DFT results

1. ordered Hf0.5Zr0.5O2 (Pc, no. 7), tungsten–hydrogen complex (W_Hf–H_i), ordered alloy: HSE06 hybrid DFT (remark: some electrons of W_Hf–H_i(-5) may be the host's own; W_Hf–H_i(-5) may not be converged; the host may rearrange around W_Hf–H_i(-5); some electrons of W_Hf(-4) may be the host's own) binding energy (positive if they attract) (W_Hf(-4) + H_i(-1) → W_Hf–H_i(-5)) 0.25 eV
2. alpha-quartz GeO2 (P3_121, no. 152), yttrium–hydrogen complex (Y_Ge–H_i): r2SCAN meta-GGA (remark: Y_Ge can rearrange into a lower defect) binding energy (positive if they attract) (Y_Ge(0) + H_i(+1) → Y_Ge–H_i(+1)) 0.98 eV, binding energy (positive if they attract) (Y_Ge(-1) + H_i(+1) → Y_Ge–H_i(0)) 1.51 eV
3. ferroelectric orthorhombic HfO2, magnesium–tantalum complex (Mg_Hf–Ta_Hf): HSE06 hybrid DFT (remark: the host may rearrange around Mg_Hf–Ta_Hf(+2); a lower state of Mg_Hf–Ta_Hf(+2) may be missing; the host may rearrange around Mg_Hf(+1)) binding energy (positive if they attract) (Fermi level at the host's own trapped hole's level) 0.52 eV
4. wurtzite AlN (P6_3mc, no. 186), calcium–vacancy complex (Ca_Al–V_N): HSE06 hybrid DFT binding energy (positive if they attract) (Fermi level at the valence band's top) 1.70 eV, binding energy (positive if they attract) (Fermi level at mid-gap) 1.65 eV, binding energy (positive if they attract) (Fermi level at the conduction band's bottom) 0.61 eV, binding energy (positive if they attract) (between neutral defects) 4.86 eV
5. monoclinic ZrO2 (P2_1/c, no. 14), aluminum–hafnium complex (Al_Zr–Hf_Zr): HSE06 hybrid DFT (remark: the host may rearrange around Al_Zr–Hf_Zr(+1); the host may rearrange around Al_Zr(+1)) binding energy (positive if they attract) (Al_Zr(+1) + Hf_Zr(0) → Al_Zr–Hf_Zr(+1)) 0.01 eV
6. α-quartz SiO2, hafnium–fluorine complex (Hf_Si–F_i): r2SCAN meta-GGA (remark: Hf_Si–F_i can rearrange into a lower defect; F_i can rearrange into a lower defect) binding energy (positive if they attract) (Hf_Si(0) + F_i(-1) → Hf_Si–F_i(-1)) 1.00 eV
7. 4H-SiC, carbon–fluorine complex (C_i–F_i): r2SCAN meta-GGA (remark: the host may rearrange around C_i–F_i(0)) binding energy (positive if they attract) (C_i(+1) + F_i(-1) → C_i–F_i(0)) 1.33 eV
8. hafnon (HfSiO4), aluminum–silicon complex (Al_Si–Si_Hf): HSE06 hybrid DFT (remark: Al_Si–Si_Hf can rearrange into a lower defect; the host may rearrange around Al_Si–Si_Hf(+2); the host may rearrange around Si_Hf(+2)) binding energy (positive if they attract) (Al_Si(0) + Si_Hf(+2) → Al_Si–Si_Hf(+2)) 0.78 eV
9. rutile SnO2, aluminum–indium complex (Al_Sn–In_Sn): PBE0 binding energy (positive if they attract) (Al_Sn(0) + In_Sn(0) → Al_Sn–In_Sn(0)) 0.61 eV, binding energy (positive if they attract) (Al_Sn(0) + In_Sn(-1) → Al_Sn–In_Sn(-1)) 0.35 eV, binding energy (positive if they attract) (Al_Sn(-1) + In_Sn(-1) → Al_Sn–In_Sn(-2)) -0.33 eV
10. zinc-blende GaP, oxygen–tellurium complex (O_P–Te_P): r2SCAN meta-GGA binding energy (positive if they attract) (O_P(+1) + Te_P(+1) → O_P–Te_P(+2)) -0.15 eV
11. beta-Si3N4, hafnium–hafnium complex (Hf_Si–Hf_Si): HSE06 hybrid DFT binding energy (positive if they attract) (Hf_Si(0) + Hf_Si(0) → Hf_Si–Hf_Si(0)) 0.00 eV, binding energy (positive if they attract) (Hf_Si(-1) + Hf_Si(0) → Hf_Si–Hf_Si(-1)) 0.60 eV, binding energy (positive if they attract) (Hf_Si(-1) + Hf_Si(-1) → Hf_Si–Hf_Si(-2)) 0.52 eV
12. monoclinic Ga2O3, carbon–tin complex (C_O–Sn_Ga): r2SCAN meta-GGA binding energy (positive if they attract) (C_O(0) + Sn_Ga(+1) → C_O–Sn_Ga(+1)) 0.22 eV, binding energy (positive if they attract) (C_O(-2) + Sn_Ga(+1) → C_O–Sn_Ga(-1)) 1.52 eV
13. θ-Al2O3 (C2/m), F on O's site next to F on O's site: HSE06 hybrid DFT binding energy (positive if they attract) (F_O(+1) + F_O(+1) → F_O–F_O(+2)) -0.39 eV, binding energy (positive if they attract) (F_O(-1) + F_O(+1) → F_O–F_O(0)) 1.18 eV, binding energy (positive if they attract) (F_O(-1) + F_O(0) → F_O–F_O(-1)) 1.35 eV, binding energy (positive if they attract) (F_O(-1) + F_O(-1) → F_O–F_O(-2)) 0.72 eV
14. wurtzite GaN (P63mc), Ge on Ga's site next to Mg on Ga's site: r2SCAN meta-GGA binding energy (positive if they attract) (Ge_Ga(+1) + Mg_Ga(-1) → Ge_Ga–Mg_Ga(0)) 0.51 eV
15. zinc-blende InP (F-43m), Cd on In's site next to interstitial H: HSE06 hybrid DFT binding energy (positive if they attract) (Cd_In(-1) + H_i(+1) → Cd_In–H_i(0)) 0.82 eV
16. diamond cubic Si (Fd-3m), Ga on Si's site next to interstitial Na: HSE06 hybrid DFT binding energy (positive if they attract) (Ga_Si(-1) + Na_i(+1) → Ga_Si–Na_i(0)) 0.63 eV
17. c-BAs, beryllium–vacancy complex (Be_B–V_As): HSE06 hybrid DFT (remark: Be_B–v_As(-1) can rearrange into a lower defect; Be_B–v_As can rearrange into a lower defect; v_As(-1) can rearrange into a lower defect) binding energy (positive if they attract) (Fermi level at the conduction band's bottom) 0.48 eV
18. hexagonal La2O3 (P-3m1), Sr on La's site next to Y on La's site: HSE06 hybrid DFT (remark: a level of Y_La(-1) may be missing) binding energy (positive if they attract) (Fermi level at the conduction band's bottom) -0.18 eV
19. InGaZnO4 (P2/m), vacancy of Ga next to a vacancy of O, an ordered alloy: HSE06 hybrid DFT (remark: v_Ga can rearrange into a lower defect) binding energy (positive if they attract) (Fermi level at the conduction band's bottom) 2.19 eV
20. cubic Sc2O3 (Ia-3), N on O's site next to a vacancy of O: r2SCAN meta-GGA (remark: N_O–v_O(+6) may not be converged) binding energy (positive if they attract) (N_O(+4) + v_O(+2) → N_O–v_O(+6)) -1.48 eV
21. ceria (CeO2) (Fm-3m, no. 225), scandium–vacancy complex (Sc_Ce–V_O): HSE06 hybrid DFT (remark: a lower state of Sc_Ce–v_O(0) may be missing; a lower state of v_O(0) may be missing) binding energy (positive if they attract) (Fermi level at the host's own trapped electron's level) 0.55 eV, binding energy (positive if they attract) (between neutral defects) 2.84 eV
22. cubic BN (F-43m, no. 216), beryllium–magnesium complex (Be_B–Mg_B): r2SCAN meta-GGA binding energy (positive if they attract) (Be_B(-1) + Mg_B(+1) → Be_B–Mg_B(0)) 0.74 eV, binding energy (positive if they attract) (Be_B(-1) + Mg_B(0) → Be_B–Mg_B(-1)) 0.29 eV, binding energy (positive if they attract) (Be_B(-1) + Mg_B(-1) → Be_B–Mg_B(-2)) -0.75 eV
23. cubic Y2O3 (Ia-3), Ge on Y's site next to N on O's site: HSE06 hybrid DFT (remark: Ge_Y–N_O(+5) may not be converged) binding energy (positive if they attract) (Ge_Y(+1) + N_O(+4) → Ge_Y–N_O(+5)) 0.20 eV
24. tetragonal SnO, yttrium–yttrium complex (Y_Sn–Y_Sn): HSE06 hybrid DFT binding energy (positive if they attract) (Fermi level at the valence band's top) 0.25 eV, binding energy (positive if they attract) (Fermi level at mid-gap) 0.25 eV
25. anatase TiO2 (I4_1/amd, no. 141), magnesium–niobium complex (Mg_Ti–Nb_Ti): HSE06 hybrid DFT (remark: the host may rearrange around Mg_Ti–Nb_Ti(+2); the host may rearrange around Mg_Ti(+2)) binding energy (positive if they attract) (Fermi level at the host's own trapped hole's level) -0.05 eV
26. 2H-WS2, carbon–rhenium complex (C_S–Re_W): HSE06 hybrid DFT (remark: the donor level of Re_W is probably too deep) binding energy (positive if they attract) (C_S(-1) + Re_W(+1) → C_S–Re_W(0)) 0.73 eV, binding energy (positive if they attract) (C_S(-1) + Re_W(0) → C_S–Re_W(-1)) 0.88 eV
27. fluorite CaF2, fluorine–fluorine complex (F_i–F_i): r2SCAN meta-GGA binding energy (positive if they attract) (F_i(0) + F_i(0) → F_i–F_i(0)) 0.13 eV, binding energy (positive if they attract) (F_i(-1) + F_i(0) → F_i–F_i(-1)) 0.10 eV, binding energy (positive if they attract) (F_i(-1) + F_i(-1) → F_i–F_i(-2)) -0.22 eV
28. CuAu-I ordered In0.5Ga0.5As, silicon–tin complex (Si_In–Sn_In), ordered alloy: r2SCAN meta-GGA binding energy (positive if they attract) (Si_In(+1) + Sn_In(+1) → Si_In–Sn_In(+2)) -0.25 eV
29. α-Ge, vacancy–hydrogen complex (V_Ge–H_i): HSE06 hybrid DFT binding energy (positive if they attract) (v_Ge(-1) + H_i(+1) → v_Ge–H_i(0)) 1.76 eV, binding energy (positive if they attract) (v_Ge(-2) + H_i(+1) → v_Ge–H_i(-1)) 1.93 eV, binding energy (positive if they attract) (v_Ge(-1) + H_i(-1) → v_Ge–H_i(-2)) 2.10 eV, binding energy (positive if they attract) (v_Ge(-2) + H_i(-1) → v_Ge–H_i(-3)) 1.84 eV